Calculated properties

| Crystal | Symmetry | Case | Functional | Result |
|---|---|---|---|---|
| orthorhombic ordered SnCl1.5Br0.5 | Cmcm, #63 | - | rVV10 | lowest optical-branch frequency at the BZ center (negative for an imaginary mode) 10.79 cm⁻¹ |
| orthorhombic SrCa2Ga4 | Immm, #71 | +3.6% biaxial strain in the (001) plane | PET-OMAD-S (machine-learned potential) | lowest optical-branch frequency at the BZ center (negative for an imaginary mode) 62.39 cm⁻¹ |
| tetragonal Fe2B | I4/mcm | - | r²SCAN | lowest optical-branch frequency at the BZ center (negative for an imaginary mode) -145.0 cm⁻¹ |
| rhombohedral SiSbSe3 | R-3, #148 | - | r²SCAN+D3(BJ) | lowest optical-branch frequency at the BZ center (negative for an imaginary mode) 35.10 cm⁻¹ |
| CrB-type calcium monosilicide | Cmcm, #63 | -3% uniaxial strain along [100], other dimensions held | PBEsol | lowest optical-branch frequency at the BZ center (negative for an imaginary mode) 161.8 cm⁻¹; electron-phonon coupling constant λ 0.252; electron mean free path at 300 K 9.339 nm |
| InAl2GaAsP3 | Pm | - | PBEsol | lowest optical-branch frequency at the BZ center (negative for an imaginary mode) 59.33 cm⁻¹ |
| cubic Sc4PSe3 | Pm-3m, #221 | -2% biaxial strain in the (111) plane | PET-OMAD-S (machine-learned potential) | lowest optical-branch frequency at the BZ center (negative for an imaginary mode) 74.98 cm⁻¹ |
| tetragonal PtCuGa2 | I-4m2, #119 | - | PBEsol | lowest optical-branch frequency at the BZ center (negative for an imaginary mode) 98.71 cm⁻¹ |
| Pb5SnS5Se | P3m1 | - | PET-MAD-S 1.6 (machine-learned potential) | lowest optical-branch frequency at the BZ center (negative for an imaginary mode) 24.94 cm⁻¹ |
| trigonal Be4Zn2S3Se3 | P3m1, #156 | - | PET-OMAD-S (machine-learned potential) | lowest optical-branch frequency at the BZ center (negative for an imaginary mode) 45.71 cm⁻¹ |
| orthorhombic MgRuIn | Pmmm, #47 | - | HISS | lowest optical-branch frequency at the BZ center (negative for an imaginary mode) 135.3 cm⁻¹ |
| tetragonal YLuV2Se8 | I-4, #82 | +1.5% biaxial strain in the (001) plane | r²SCAN | lowest optical-branch frequency at the BZ center (negative for an imaginary mode) 50.06 cm⁻¹ |
| A15 Mo3Sn | Pm-3n | -3% biaxial strain in the (001) plane, other dimensions held | HSE06 | lowest optical-branch frequency at the BZ center (negative for an imaginary mode) 116.1 cm⁻¹ |
| GaAl4PAs4 | Imm2 | at 6 GPa | PBEsol | lowest optical-branch frequency at the BZ center (negative for an imaginary mode) 68.18 cm⁻¹ |
| BaZrSi2O7 | C2 | - | r²SCAN | lowest optical-branch frequency at the BZ center (negative for an imaginary mode) 37.72 cm⁻¹; mean clamped-ion dielectric constant 3.307; n_avg (long-wavelength limit, mean over directions) 1.819 |
| orthorhombic TaNb2Sb3 | Imm2, #44 | - | r²SCAN | lowest optical-branch frequency at the BZ center (negative for an imaginary mode) 42.32 cm⁻¹ |